Calculated properties

FeK2Ge3Se8 (P2_1, #4) was studied in vdW-DF3-opt2, where its E_f equals -0.5 eV per atom.